| formula | space group | system | functional | remark | result |
|---|---|---|---|---|---|
| MoIr$_4$Cu$_3$Al$_4$ | C2, #5 | (100) surface plane, 4.1 Å thin film | vdW-DF | doubtful: it includes the strain energy of another functional's geometry | surface energy σ 2.08 J m⁻² |
| Ra4SbP3H4 | R3m | - | DFT (r2SCAN) | - | frequency of the lowest Γ-point optical mode (negative values denote imaginary frequencies) 37.67 cm⁻¹ |
| WSb2O6 | P-1 | Sb on W's site, site 2i at 0.27 0.77 -0.0 | hybrid DFT (HSE06) | further charges may be stable | acceptor ionization energy (-1/0) 0.37 eV; (-1/0) CTL below the CBM 2.07 eV |
| VCoCd$_2$ | P4/mmm, #123 | - | DFT (r2SCAN) | - | magnetization M 0.42 μB per atom |